Task: estimate the r2SCAN+rVV10 result for PdSnSe4 (C2/m).
Answer: centroid of the occupied Se 4p PDOS (E_VBM = 0) -3.13 eV